{"formula": "Ta3C2N", "sg": "P63/mmc", "xc": "PBE", "volumetric mass density [g/cm3]": 14.46, "decomposition energy ΔE_d (compound minus competing phases) [meV per atom]": 17, "cohesive energy per atom [eV per atom]": 8.34, "Fermi-level density of states [per eV per atom]": 0.19}